{"compound": "Mn2TiSe3", "space_group": "Pm", "method": "r2SCAN+rVV10", "DOS at the Fermi level [per eV per atom]": 0.34}
{"compound": "hexagonal lithium phosphide", "method": "HSE06 with spin–orbit coupling", "σ/τ (undoped, 900 K) [×10¹⁸ per Ω m s]": 0.0032}
{"compound": "Nb3P(110)", "space_group": "P42/n", "system": "outermost layer Nb, subsurface Nb and Nb", "method": "DFT-r2SCAN", "surface formation energy [J/m²]": 2.0}
{"compound": "bilayer with Mo0.5W0.5Se2 on top of BiITe", "method": "r2SCAN+rVV10", "interlayer binding energy [meV/Å²]": 14.08, "interlayer distance [angstrom]": 3.626}
{"compound": "α-aluminium fluoride", "system": "point defect Ta_i", "method": "r2SCAN with HSE06 band edges", "zero-phonon transition energy for electron capture by the q = +3 defect [eV]": 5.72, "mean phonon energy ħω for electron capture at q = +3 [meV]": 42}
{"compound": "Pt2Sc2O7", "space_group": "Fd-3m", "system": "hole carriers", "method": "r2SCAN with spin–orbit coupling", "maximum power factor divided by relaxation time at 300 K [×10¹⁰ W/(m K² s)]": 19, "maximum power factor divided by relaxation time at 600 K [×10¹⁰ W/(m K² s)]": 25, "maximum power factor divided by relaxation time at 900 K [×10¹⁰ W/(m K² s)]": 25}
{"compound": "Ca2MoCuN2", "space_group": "Pmmm", "method": "DFT-PBEsol", "remark": "doubtful: it relaxed to a cell whose proportions differ from the given one's by over 8%", "bulk modulus B0 [GPa]": 100}
{"compound": "KCdSb", "space_group": "P4/nmm", "system": "at 300 K", "method": "r2SCAN+rVV10", "cutoff frequency for 50% of the phonon heat transport in 100 nm grains [cm-1]": 44, "cutoff frequency for 90% of the phonon heat transport in 100 nm grains [cm-1]": 115}
{"compound": "film of CsCl(110) on cubic La2O3(110)", "method": "r2SCAN+rVV10 with HSE06 band edges", "valence band step from the substrate to the film [eV]": -1.07, "conduction band step from the substrate to the film [eV]": 0.608}
{"compound": "BaAuIn2Sn", "space_group": "Imm2", "method": "DFT-r2SCAN", "real dielectric function ε1(633 nm)": -3.0, "optical dielectric constant (imaginary part, 633 nm)": 18}
{"compound": "Rb2KAlF6", "space_group": "P-3m1", "method": "DFT-r2SCAN", "calculated minimum direct band gap [eV]": 6.406}
{"compound": "Ti3ZnN(011)", "space_group": "Cmcm", "method": "r2SCAN+rVV10", "vacuum work function [eV]": 3.9}